- Mn4CoNi3 (Fmm2): HSE (remark: not the ground state; doubtful) cell volume V 324.6 Å³, number of atoms in the cell 32
- Sc2Mg3Zr3 (Amm2): r²SCAN unit cell volume 370.2 Å³, number of atoms in the cell 16, volume per atom 23.14 Å³
- Ra2SrHf2O7 (I4/mmm): PET-MAD-S 1.6 (machine-learned potential) unit cell volume (24 atoms) 386.9 Å³
- Y2ZrAs3 (I4/mmm): GGA-PBEsol cell volume (12 atoms) 266.1 Å³